orthorhombic Al₅As₂P₂Sb (Imm2) | MACE-MPA-0 (machine-learned potential) | conventional cell volume: 464.3 Å³ | number of formula units Z: 2
monoclinic BiSe₂ (C2/m) | rev-vdW-DF2 | volume of the conventional unit cell: 666.5 Å³ | number of atoms in the cell: 24 | volume per atom: 27.77 Å³
monoclinic IrLi₄O₅ (C2/c) | r²SCAN | unit cell volume: 343.2 Å³ | number of atoms in the cell: 40
orthorhombic AlScN₂ (Pmc2₁) | r²SCAN | unit-cell volume: 97.12 Å³ | number of formula units Z: 2
Ag2SiTe3 (Imm2) | r²SCAN | cell volume V (Z = 2): 366.2 Å³ | volume per atom: 30.51 Å³
D022-Ni₃Ti | BEEF-vdW | cell volume V (Z = 2): 95.57 Å³
A15 AuNb₃ | GGA-PBEsol | unit cell volume: 138.6 Å³ | number of atoms in the cell: 8
β-Cu2HgI4 (I-42m) | r²SCAN | unit cell volume: 467.8 Å³ | number of formula units Z: 2 | volume per atom: 33.42 Å³